Calculated properties

Cs2RbH3 (I4/mmm); r²SCAN+rVV10; energy separation ΔE to the next valence band 0.07 eV
CaC2-type barium carbide; DFT-r2SCAN; energy separation ΔE to the next valence band 0.82 eV
ordered Cs0.8Rb0.2H (R-3m); r²SCAN+rVV10; energy separation ΔE to the next valence band 0.10 eV
TaIrCuAl (F-43m); DFT-r2SCAN; energy separation ΔE to the next valence band 0.00 eV